DFT-r2SCAN gives GeTa₂V₃ in P6₃/mmc, no. 194 a reflectivity (450 nm) of 55 %, a reflectivity (550 nm) of 56 %, a reflectivity (633 nm) of 61 % and a reflectivity (650 nm) of 61 %.

DFT-r2SCAN gives Cu3AsSeS3 in Cm a reflectivity (450 nm) of 35 %, a reflectivity (550 nm) of 31 %, a reflectivity (633 nm) of 30 % and a reflectivity (650 nm) of 30 %.

DFT-r2SCAN predicts that Sc2Sn3 in Fdd2 has a reflectivity (450 nm) of 59 %, a reflectivity (550 nm) of 58 %, a reflectivity (633 nm) of 59 % and a reflectivity (650 nm) of 60 %.

DFT-r2SCAN gives CoFe₄ in R3̄m, no. 166 a reflectivity (450 nm) of 50 %, a reflectivity (550 nm) of 54 %, a reflectivity (633 nm) of 56 % and a reflectivity (650 nm) of 57 %.

DFT-r2SCAN predicts that Ag₄InSb in F4̄3m, no. 216 has a reflectivity (450 nm) of 67 %, a reflectivity (550 nm) of 66 %, a reflectivity (633 nm) of 61 % and a reflectivity (650 nm) of 61 %.

DFT-r2SCAN predicts that Al₂Ni₃Sc in P6/mmm, no. 191 has a reflectivity (450 nm) of 40 %, a reflectivity (550 nm) of 53 %, a reflectivity (633 nm) of 57 % and a reflectivity (650 nm) of 59 %.

r2SCAN+U gives Cu₃NbNi₄O₁₂ in Im3̄, no. 204 a reflectivity (450 nm) of 27 %, a reflectivity (550 nm) of 18 %, a reflectivity (633 nm) of 20 % and a reflectivity (650 nm) of 22 %.

DFT-r2SCAN gives Ca5Pb3 in P63/mcm a reflectivity (450 nm) of 48 %, a reflectivity (550 nm) of 46 %, a reflectivity (633 nm) of 46 % and a reflectivity (650 nm) of 46 %.

DFT-r2SCAN predicts that Ag₁₂GaZn₃ in P4/mmm, no. 123 has a reflectivity (450 nm) of 80 %, a reflectivity (550 nm) of 84 %, a reflectivity (633 nm) of 85 % and a reflectivity (650 nm) of 86 %.

DFT-r2SCAN predicts that InP₂Se₃Y₆ in C2/m, no. 12 has a reflectivity (450 nm) of 28 %, a reflectivity (550 nm) of 27 %, a reflectivity (633 nm) of 32 % and a reflectivity (650 nm) of 34 %.

DFT-r2SCAN predicts that Ir₃RhY₂ in R3̄m, no. 166 has a reflectivity (450 nm) of 64 %, a reflectivity (550 nm) of 64 %, a reflectivity (633 nm) of 68 % and a reflectivity (650 nm) of 68 %.

DFT-r2SCAN gives MoTi₂Zn in Fm3̄m, no. 225 a reflectivity (450 nm) of 56 %, a reflectivity (550 nm) of 53 %, a reflectivity (633 nm) of 63 % and a reflectivity (650 nm) of 65 %.